Simulation summary

| formula | space group | functional | magnetization M [μB per atom] |
|---|---|---|---|
| ErRbS₂ | R3̄m | r2SCAN0 | 0.8 |